Within DFT-r2SCAN, a (111)-oriented surface of La-Ni-Al compound LaNi2Al3 in Cmcm (La-terminated, with Ni beneath) is found to have a surface energy per unit area of 1.68 J/m².
Free carriers (electrons) in enargite Cu3AsS4 was studied in r²SCAN+SOC (remark: The undoped crystal's own electrons and holes change the coefficient by 10 μV/K or more up to 10¹⁸ per cm³ at 300 K, up to 10¹⁹ at 600 K and up to 10²⁰ at 900 K, and the second set's often at heavier doping and lower temperature too. Those values hang on the gap, and on giving electrons and holes the same relaxation time. r2SCAN usually makes a gap too narrow. HSE06 gives these bands a gap of 0.94 eV), where its peak τ-scaled power factor σS²/τ at 300 K equals 10 ×10¹⁰ W/(m K² s), its peak τ-scaled power factor σS²/τ at 600 K equals 25 ×10¹⁰ W/(m K² s) and its peak τ-scaled power factor σS²/τ at 900 K equals 32 ×10¹⁰ W/(m K² s).
scheelite-type CaMoO4 in I41/a was studied in DFT-HSE06, where its softest optical mode frequency at q = 0 (negative if unstable) equals 114.5 1/cm.
Within DFT-HSE06, the lithium calcium osmium oxide LiCa3OsO6 in R-3c is found to have a computed Eg^dir of 2.71 eV.
Within r²SCAN+rVV10, C7H16NPSi in P2_1/m is found to have an electron DOS mass mde of 6.7 m0, a conduction-band effective DOS at 300 K of 4.4e+20 cm⁻³, an energy separation to the next conduction band of 0.00 eV, a mh* of 4.1 m0, an effective hole mass for density of states calculations of 4.4 m0 and an effective valence band density of states (300 K) of 2.3e+20 cm⁻³.
Within DFT-r2SCAN, the praseodymium silicide Pr3Si2 in P4/mbm is found to have an electronic density of states at the Fermi level N(EF) of 0.70 per eV per atom.
Within r²SCAN with HSE06 band edges, Fe on Ca's site in K2NiF4-type Ca2SiO4 in I4/mmm is found to have a ZPL energy for electron capture by the +1 charge state of 3.73 eV, a Franck–Condon shift for electron capture at charge +1 of 1.20 eV, an avg. phonon energy (e⁻ capture at q = +1) of 63 meV, a lower limit on the Huang–Rhys factor for electron capture by a center of charge +1 of 19.1, a classical activation energy for non-radiative electron capture by a centre of charge +1 of 1.33 eV and a PL peak position for radiative electron capture by the +1 charge state of 2.53 eV.
Within r²SCAN with HSE06 band edges, a F dopant on an O site in hexagonal Li2O2 in P6_3/mmc (in equilibrium with the competing phases the host would decompose into) (remark: further charges may be stable) is found to have a defect formation energy at the valence band maximum (q = 0) of 1.17 eV and a defect formation energy at the valence band maximum (q = -1) of 2.76 eV.
Ag vacancy in Ag2Mo2O7 in P-1 (site 2i at 0.21 0.21 0.23) was studied in r²SCAN with HSE06 band edges (remark: further charges may be stable), where its number of unpaired electrons in the 0 charge state equals 1 and its number of unpaired electrons in the -1 charge state equals 0.00.
the lanthanum rhodium zinc arsenide La2Rh4ZnAs3 in P-4m2 was studied in DFT-r2SCAN, where its imaginary part of the interband dielectric function at 3 eV equals 12 and its imaginary part of the interband dielectric function at 5 eV equals 7.8.
Within r²SCAN+rVV10, CsTaSiS5 in P-1 is found to have a splitting of the top two valence bands of 0.07 eV.
Sr2MgAg4Zn3 in P-4m2 was studied in DFT-r2SCAN, where its Sr 4d PDOS at EF (states/eV/Sr atom) equals 0.71, its Ag 4d PDOS at EF (states/eV/Ag atom) equals 0.033 and its Zn 3d PDOS at EF (states/eV/Zn atom) equals 0.005.
Within r²SCAN+rVV10, MgSnAsP in I2_12_12_1 is found to have a formation energy per atom of -0.40 eV atom⁻¹.
Within PET-OMAD-S (machine-learned potential), the tantalum indium tin carbide Ta4InSnC2 in P-6m2 is found to have a softest optical mode frequency at q = 0 (negative if unstable) of 49.28 1/cm.
The 155Gd Mössbauer spectrum of EuGdH4 in P4/mmm was studied in DFT-r2SCAN, where its Gd Mössbauer isomer shift with respect to a source in SmPd3 equals 0.49 mm/s, its eQV_zz(Gd) equals 1.16 mm/s, its EFG tensor eigenvalue Vzz for Gd equals 2.63 ×10²¹ V/m² and its gadolinium electric field gradient (EFG) asymmetry parameter equals 0.00.
Within DFT-r2SCAN, amorphous Zr78Ni22 (remark: a learned potential made the glass; this method failed its lab check) is found to have a total thermal conductivity κ at 300 K of 5.29 W/(m K), a ke (T = 300 K) of 4.67 W/(m K) and a lattice thermal conductivity at 300 K of 0.62 W/(m K).
CoNi2Pd4Sb in P4/mmm was studied in DFT-r2SCAN, where its magnetic moment per atom equals 0.49 μB/atom.
Within r²SCAN+rVV10, RbK2TeF in P4/mmm is found to have an absolute value of eQV_zz/h at the potassium nucleus of 2.70 MHz, a frequency of the uppermost K NQR line of 1.35 MHz, an EFG tensor eigenvalue Vzz for Te of 5.30 ×10²¹ V/m², a tellurium electric field gradient (EFG) asymmetry parameter of 0.00, an EFG tensor eigenvalue Vzz for F of -1.16 ×10²¹ V/m² and a fluorine electric field gradient (EFG) asymmetry parameter of 0.00.
Within DFT-PBEsol, delafossite LaCuO2 in R-3m (biaxially strained by +1.6% in the (10-10) plane, cell otherwise fixed) is found to have an energy difference ΔE with respect to the unstrained lattice of 6.764 meV/atom and a mean in-plane normal stress in the tension-positive convention of 3.948 GPa.
Ca2BrCl3 in R-3m was studied in r²SCAN+rVV10, where its average volume of calcium atoms by Bader partitioning equals 13.4 Å3, its average volume of bromine atoms by Bader partitioning equals 40.0 Å3 and its average volume of chlorine atoms by Bader partitioning equals 34.4 Å3.
Within r²SCAN+rVV10, a (001)-oriented surface of yttrium tin telluride Y4SnTe3 in I4/mmm (Y-terminated, with 2 Te beneath and, on the other side, Y2SnTe-terminated, with Y beneath) is found to have an avg. surface energy γs of 0.67 J/m² and an average of the principal surface stresses (mean of both faces, tension positive) of 1.4 N/m.
Within r²SCAN+rVV10, LiSCN in Pnma is found to have an energy above the ground-state hull of 118 meV/atom, an E_coh of 4.76 eV atom⁻¹ and a theoretical density of 1.85 g/cc.
A defect pair of a F dopant on an O site and a Hf vacancy in zircon-type HfSiO4 was studied in DFT-HSE06, where its ε(-/3-) − Ev equals 1.92 eV and its Ec − ε(-/3-) equals 5.32 eV.
Within DFT-HSE06, Tm on Cd's site in Cd2SnSiP4 in I-4 (site 2c at 0 0.5 0.25) (remark: 4f levels left out) is found to have an ε(+/0) − Ev of 1.94 eV and an Ec − ε(+/0) of 0.01 eV.
Imma Zn2SnO4(001) [spinel (100)] on I-42d AgAlSe2(101) was studied in r²SCAN+rVV10, where its work of separation equals 1.06 J/m² and its smallest cross-interface atomic separation equals 1.76 Å.
Within DFT-r2SCAN, the (20-1) surface of Bi2O2(SO4) in C2/c (ending in O over 2 O) is found to have a displacement of surface oxygen atoms away from the middle of the slab of -0.19 Å.
the indium iridium oxide InIrO4 in P2_1/c (at a temperature of 300 K) was studied in DFT-r2SCAN, where its frequency at which the normalised accumulated lattice thermal conductivity reaches 50% equals 74 1/cm and its frequency at which the normalised accumulated lattice thermal conductivity reaches 90% equals 192 1/cm.
Within r²SCAN with HSE06 band edges, Cl on O's site in K3(SeO4)F in I4/mcm (in the growth that favours it most) is found to have a defect formation energy at the valence band maximum (q = +1) of -0.19 eV, a defect formation energy at the valence band maximum (q = 0) of 2.58 eV and a defect formation energy at the valence band maximum (q = -1) of 5.99 eV.
Within r²SCAN+rVV10 shifted to the HSE06 gap, AgHg(BF4)F2 in P1 is found to have a zero-frequency electronic refractive index of 1.57, an ε∞ of 2.46, a n at 589 nm of 1.59, a Δn(λ → ∞) of 0.137, a birefringence at 589 nm of 0.154 and an Abbe coefficient of 43.
the Ti-Cr-Ni compound TiCrNi6 in Pmm2 was studied in DFT-PBEsol, where its theoretical density equals 8.609 g/cc, its average nearest-neighbor distance equals 2.427 Å, its cell length a equals 4.048 Å, its lattice constant b equals 4.950 Å, its c equals 4.351 Å and its mean distance d_avg of the 12 nearest atoms from the Ti site equals 2.510 Å.
Within r²SCAN shifted to the HSE06 gap, Sr3SeF3 in R-3 is found to have a computed optical absorption onset relative to Eg of 0.27 eV, a direct absorption onset at α = 10 μm⁻¹ of 1.60 eV and an ideal PCE at 0.5 μm absorber thickness (direct transitions only) of 24.1 %.
Within DFT-r2SCAN, the La-Al compound La2Al in Pnma is found to have a theoretical density of 5.48 g/cc.